DFT results

Crystal & Symmetry & Method & Remark & Result \\
\hline
CsK$_2$Cu$_2$F$_7$ & #139 & r2SCAN+U & - & E_above_hull 51 meV atom⁻¹; volumetric mass density 4.26 g/cm3 \\
Rb$_2$PdF$_6$ & #186 & r2SCAN & - & E_above_hull 0.0 meV atom⁻¹; cohesive energy per atom 3.55 eV atom⁻¹; volumetric mass density 4.35 g/cm3 \\
CsNaCdSe$_2$ & #119 & r2SCAN+rVV10 & - & E_above_hull 0.0 meV atom⁻¹; cohesive energy per atom 2.89 eV atom⁻¹; volumetric mass density 4.72 g/cm3 \\
TbZn$_3$As$_3$ & #194 & r2SCAN & 4f levels left out & E_above_hull 0.0 meV atom⁻¹; volumetric mass density 6.44 g/cm3 \\
NaHBrCl & #8 & r2SCAN+rVV10 & - & E_above_hull 41 meV atom⁻¹; cohesive energy per atom 2.74 eV atom⁻¹; volumetric mass density 2.53 g/cm3 \\
C14H16Cl2N4O4 & C2/c & r2SCAN+rVV10 & - & E_above_hull 211 meV atom⁻¹; cohesive energy per atom 4.80 eV atom⁻¹; volumetric mass density 1.61 g/cm3 \\
Sr$_5$Sn$_2$Sb$_6$ & #55 & r2SCAN+rVV10 & - & E_above_hull 0.0 meV atom⁻¹; cohesive energy per atom 3.50 eV atom⁻¹; volumetric mass density 5.24 g/cm3; ΔE$_f$ with SOC -0.932 eV atom⁻¹ \\
SrYAuSe$_2$S & #63 & r2SCAN & - & E_above_hull 73 meV atom⁻¹; cohesive energy per atom 4.62 eV atom⁻¹; volumetric mass density 6.40 g/cm3; ΔE$_f$ with SOC -1.724 eV atom⁻¹ \\
Li2Tl2MgF6 & R-3m & r2SCAN & - & E_above_hull 71 meV atom⁻¹; cohesive energy per atom 4.13 eV atom⁻¹; volumetric mass density 5.92 g/cm3; ΔE$_f$ with SOC -2.790 eV atom⁻¹ \\
Ca2P6O17 & P21 & r2SCAN & - & E_above_hull 3 meV atom⁻¹; cohesive energy per atom 5.47 eV atom⁻¹; volumetric mass density 2.37 g/cm3 \\
C$_{15}$H$_{12}$N$_4$OS & #2 & r2SCAN+rVV10 & - & E_above_hull 222 meV atom⁻¹; cohesive energy per atom 5.16 eV atom⁻¹; volumetric mass density 1.59 g/cm3 \\
CsLiY$_2$S$_4$ & #63 & r2SCAN+rVV10 & - & E_above_hull 14 meV atom⁻¹; cohesive energy per atom 5.07 eV atom⁻¹; volumetric mass density 3.78 g/cm3 \\